Calculated properties

According to r2SCAN, NbB2 on CdZnTe2(001) has a specific interfacial energy of 1.07 J/m2.